DFT results

r2SCAN meta-GGA gives Mn2O7SrV (Pmmn) (remark: another spin order may be lower) a magnetic moment per formula unit of 7.01 μB.